orthorhombic CoNi₂Pt₃Si₃ (Imm2) (+1.5% [001] uniaxial strain, lateral dimensions fixed) was studied in PBEsol, where its computed band gap equals 0.0 eV.
monoclinic scandium sesquisulfide (C2/m) (-2.25% strain applied along the [010] axis) was studied in WC, where its computed band gap equals 1.0 eV. As measured, unstrained Sc2S3 (Fddd) has a band gap of 2.8 eV.
tetragonal Ba₂CoNZn (P4/mmm) was studied in PBEsol+DMFT, where its computed band gap equals 0.0 eV.
Within AM05, the (110) surface of MgSc2Zn (P4mm) (6.6 Å film) is found to have a computed band gap of 0.0 eV.